Simulation summary

Hf4C3N (R-3m)
functional: r²SCAN
ρλ product along the least favorable axis: 32.0 ×10⁻¹⁶ Ω m²

BiAg8Ca3 (R3m)
functional: r²SCAN
ρλ product along the least favorable axis: 29.9 ×10⁻¹⁶ Ω m²

Sr5Zn2Bi (I4/mcm)
functional: r²SCAN
ρλ product along the least favorable axis: 54.2 ×10⁻¹⁶ Ω m²
spin polarization P of the electric current: -15 %

Co2La2Ge2C (C2/m)
functional: r²SCAN
ρλ product along the least favorable axis: 43.9 ×10⁻¹⁶ Ω m²